Calculated properties

tetragonal MgRu2As2 [I4/mmm, No. 139]; r2SCAN; magnesium electric field gradient (Vzz): -0.85 ×10²¹ V/m²; quadrupole asymmetry parameter for magnesium: 0.00; unsigned quadrupole coupling constant (QCC) of Mg: 4.08 MHz; highest nuclear quadrupole resonance frequency of magnesium: 1.23 MHz; ruthenium electric field gradient (Vzz): -0.76 ×10²¹ V/m²; quadrupole asymmetry parameter for ruthenium: 0.00
triclinic C22H32N2O5 [P1, No. 1]; r2SCAN+rVV10; convex hull distance ΔE_hull: 123 meV per atom; cohesion energy: 4.67 eV per atom; crystal density: 1.29 g/cm3